{"compound": "HfTiI5Br", "space_group": "No. 8", "system": "1 + 1 superlattice", "method": "r²SCAN+D3(BJ)", "remark": "doubtful: the k-mesh, or the interpolation on it, may be too coarse", "net spin moment [μB per atom]": 0.11}
{"compound": "Y3Sc2InN6", "space_group": "P2/m", "method": "DFT-LDA", "calculated largest E_g near the Fermi energy [eV]": 0.328, "calculated energy gap between occupied and unoccupied states [eV]": 0.328}